Task: estimate the Boltzmann transport at a constant relaxation time (r²SCAN's bands fitted to HSE06's, with spin-orbit coupling) result for PbTe (P63/mmc) (temperature: 600, bands: hse06, doping: 20).
Answer: p-type Seebeck coefficient S (CRTA, p = 10²⁰ cm⁻³, T = 600 K) 171 μV K⁻¹, inertial (conductivity) effective mass at 600 K with 10²⁰ holes/cm³ 0.30 m_e, Fermi surface complexity factor at 600 K for a hole concentration of 10²⁰ cm⁻³ 4.3, power factor S²σ at optimal hole doping at 600 K for a relaxation time of 10 fs 45.5 μW/(cm K²), (S²σ)_max for hole doping along the highest-PF axis (CRTA, τ = 10 fs, T = 600 K) 93.4 μW/(cm K²) and peak σS² along the most favourable axis relative to σS² along the least favourable axis at equal p-type doping (600 K) 3.9